Calculated properties

r2SCAN with HSE06 band edges predicts that a Cl dopant on a Se site in ullmannite-type BiIrSe (in the growth regime where the defect forms most readily) (remark: further charges may be stable) has an E_form at the VBM (q = +1) of 0.68 eV and an E_form at the VBM (q = 0) of 1.84 eV. r2SCAN with HSE06 band edges predicts that Ag on the Na site in Na3AgO2 (Ibam, no. 72) (4a site (0, 0, 0.25), most favorable growth conditions for the defect) has an E_form at the VBM (q = 0) of 0.67 eV and an E_form at the VBM (q = -1) of 3.36 eV. r2SCAN+rVV10 with HSE06 band edges gives Se on Hg's site in HgCd3Se4 (P-43m) (in the growth that favours it most) an E_form at the VBM (q = +2) of 0.95 eV, an E_form at the VBM (q = +1) of 1.11 eV, an E_form at the VBM (q = 0) of 1.49 eV, an E_form at the VBM (q = -1) of 2.90 eV and an E_form at the VBM (q = -2) of 4.18 eV. r2SCAN with HSE06 band edges gives a F dopant on an O site in inverse spinel MgGa2O4 (Imma, no. 74) (Wyckoff site 8h, x = 0, y = 0.01, z = 0.24, growth conditions giving the lowest defect formation energy) an E_form at the VBM (q = +1) of -2.67 eV and an E_form at the VBM (q = 0) of 1.83 eV. r2SCAN with HSE06 band edges predicts that an O vacancy in Ag2CuAsO4 (P1, no. 1) (1a site (0.75, 0.38, 0.77), most favorable growth conditions for the defect) (remark: further charges may be stable) has an E_form at the VBM (q = 0) of 0.87 eV. r2SCAN+rVV10 with HSE06 band edges predicts that interstitial Y in RbYS2 (R-3m) (in the growth that favours it most) (remark: further charges may be stable) has an E_form at the VBM (q = +3) of -3.28 eV, an E_form at the VBM (q = +2) of -1.07 eV, an E_form at the VBM (q = +1) of 1.70 eV, an E_form at the VBM (q = 0) of 4.47 eV and an E_form at the VBM (q = -1) of 8.00 eV. r2SCAN with HSE06 band edges gives As on P's site in ZnSnAsP (I212121) (in the growth that favours it most) an E_form at the VBM (q = 0) of 0.03 eV. r2SCAN with HSE06 band edges gives interstitial O in Na4PbO4 (P-1, no. 2) (in the growth regime where the defect forms most readily) an E_form at the VBM (q = +2) of 0.74 eV, an E_form at the VBM (q = +1) of 0.55 eV, an E_form at the VBM (q = 0) of 1.89 eV, an E_form at the VBM (q = -1) of 3.81 eV and an E_form at the VBM (q = -2) of 6.64 eV.